First-principles data

formula  symmetry  functional  result
SnAs  C2/m  r²SCAN+rVV10  layer electron affinity 3.87 eV; layer thickness between outermost nuclei 5.72 Å; layer spacing in the crystal 6.82 Å; shortest contact between layers 3.38 Å
TlSbO3  P6322  r²SCAN+rVV10  layer electron affinity 2.50 eV; layer thickness between outermost nuclei 5.27 Å; layer strain when freed -0.4 %; layer spacing in the crystal 7.01 Å; shortest contact between layers 3.54 Å